At the r²SCAN level, Y2Co2Ga (space group C2/c, no. 15) shows a cell length a of 9.278 angstrom, a unit-cell parameter b of 5.375 angstrom, a unit-cell parameter c of 7.596 angstrom, a calculated density of 6.614 g/cm3, an average distance from each atom to its closest neighbor of 2.560 angstrom and a conventional unit cell angle β of 104.4 deg.